First-principles data

- Cs2LiRh3F12 in R-3m: r²SCAN distance to the next valence band 0.01 eV
- Nd3Au3Sb4 in I-43d, cubic: r²SCAN+rVV10 distance to the next valence band 0.00 eV
- C6H2Cl3I in P21/c, monoclinic: r²SCAN+rVV10 distance to the next valence band 0.00 eV
- C16H19IO3S in P-1, triclinic: r²SCAN+rVV10 distance to the next valence band 0.37 eV
- K3RhF6 in C2/m, monoclinic: r²SCAN distance to the next valence band 0.00 eV
- SrCaSmBiO6 in P-1, triclinic: r²SCAN distance to the next valence band 0.02 eV
- C9H11NO6S in P-1, triclinic: r²SCAN+rVV10 distance to the next valence band 0.17 eV
- K2LaYS4 in P2/m, monoclinic: r²SCAN+rVV10 distance to the next valence band 0.00 eV